Computed values

With DFT-r2SCAN, we obtain for hexagonal SnNbS2 (space group P63/mmc) a unscreened plasma energy of free electrons of 4.31 eV, a least unscreened plasma energy over polarisations of 2.15 eV, a lowest plasmon of 3.98 eV, a width of clear window above plasmon of 0.00 eV, a sunlight absorbed by an opaque piece of 50 % and a daylight through a 10 nm film of 44 %. With r²SCAN with spin–orbit coupling, we obtain for positive charge carriers (holes) in monoclinic Ta3SBr7 (space group Cm) (remark: The undoped crystal's own electrons and holes change the coefficient by 10 μV/K or more up to 10¹⁸ per cm³ at 600 K and up to 10¹⁹ at 900 K, and the second set's often at heavier doping and lower temperature too. Those values, of which some even have their sign reversed, hang on the gap, and on giving electrons and holes the same relaxation time. r2SCAN usually makes a gap too narrow. HSE06 gives these bands a gap of 1.58 eV; The holes are so heavy that they may hop rather than move in bands, which the calculation assumes) a Seebeck coefficient at 900 K (doping 1e+18 per cm³) of -257 μV/K, a Seebeck coefficient at 900 K (doping 1e+19 per cm³) of 274 μV/K, a Seebeck coefficient at 900 K (doping 1e+20 per cm³) of 394 μV/K and a Seebeck coefficient at 900 K (doping 1e+21 per cm³) of 196 μV/K.